Simulation summary

- SnZrI$_4$Cl$_2$ (space group P$\bar{1}$): HSE06 hybrid DFT volume of the unit cell (Z = 1) 310.2 Å³
- monoclinic LuNiO$_3$: r²SCAN+U unit cell volume 205.6 Å³, number of atoms in the cell 20, volume per atom 10.28 Å³
- rubidium vanadium oxide RbVO$_2$ (space group R$\bar{3}$m): r2SCAN meta-GGA unit-cell volume (hexagonal axes) 160.0 Å³, number of formula units Z 3
- CaPbSn2S4 (space group Imma): DFT (PBEsol) unit cell volume (32 atoms) 772.5 Å³
- Cu-Ru compound Cu$_3$Ru (space group Pm$\bar{3}$m): DFT (PBEsol) unit cell volume (Z = 1) 48.05 Å³
- calcium sulfide CaS$_2$ (space group C2/c): DFT-LDA conventional cell volume 246.4 Å³, number of atoms in the cell 12
- Ag-La-Pt-Ga compound Ag$_2$LaPtGa (space group I4mm): DFT (PBEsol) unit-cell volume 200.7 Å³, number of atoms in the cell 10
- GeSi$_3$ (space group P$\bar{4}$m2): PET-OMat-S (machine-learned potential) cell volume 84.51 Å³, number of formula units Z 1, volume per atom 21.13 Å³
- Pt$_2$Si$_3$Ge (space group Pm): r2SCAN meta-GGA unit-cell volume 98.38 Å³, number of atoms in the cell 6, volume per atom 16.40 Å³
- Ru-Co compound RuCo (space group Pm$\bar{3}$m): DFT (PBEsol) volume of the unit cell 24.04 Å³, number of atoms in the cell 2
- Ag$_2$BC$_2$ (space group I4/mmm): HSE06 hybrid DFT unit-cell volume 129.0 Å³, number of formula units Z 2
- MgZn$_4$SSe$_4$ (space group I$\bar{4}$m2): GAM cell volume V 489.6 Å³, number of atoms in the cell 20
- B$_2$NP (space group P$\bar{6}$m2): DFT-LDA unit-cell volume 47.24 Å³, number of atoms in the cell 4
- Ti-Mo-W-Al compound Ti$_4$MoWAl$_6$ (space group C2/m): EAM (force field) volume of the conventional unit cell 418.2 Å³, number of formula units Z 2
- SbTe$_2$F$_6$ (space group P$\bar{1}$): r²SCAN+rVV10 volume of the conventional unit cell 340.9 Å³, number of formula units Z 2
- B2 ScRu (space group Pm-3m): WC conventional cell volume 31.88 Å³, number of formula units Z 1
- silver cesium gallium fluoride AgCs$_2$GaF$_6$ (space group P$\bar{3}$m1): r²SCAN+SOC volume of the conventional unit cell 203.9 Å³, number of formula units Z 1
- CrFe3 (space group P4/mmm): DFT (PBE) (remark: doubtful) volume of the unit cell 45.81 Å³, number of atoms in the cell 4
- Cu(N$_2$)(AsF$_6$) (space group P2$_1$/c): r²SCAN+rVV10 conventional cell volume 525.6 Å³, number of formula units Z 4
- La$_5$PSe$_4$ (space group I4/mmm): r²SCAN+rVV10 unit-cell volume 560.0 Å³, number of formula units Z 2
- In$_4$Al$_3$P$_2$As$_5$ (space group R3m): DFT (PBEsol) volume of the unit cell (hexagonal axes, 42 atoms) 1053 Å³
- titanium niobium oxide TiNbO$_4$ (space group Cmmm): SevenNet-0 (machine-learned potential) unit cell volume (Z = 2) 137.8 Å³
- calcium zirconium cobalt phosphide CaZrCo$_4$P$_4$ (space group P4/mmm): r2SCAN meta-GGA unit cell volume (10 atoms) 132.8 Å³, volume per atom 13.28 Å³
- Pt9CdIn2 (space group P-3m1): HSE06 hybrid DFT volume of the unit cell (Z = 1) 192.4 Å³